DFT results

- monoclinic SnGeSc₂Te₅ [Cm, No. 8]: GGA-PBE Ge–neighbour distance averaged over the 6 closest atoms 3.039 Å, Sn–neighbour distance averaged over the 6 closest atoms 3.115 Å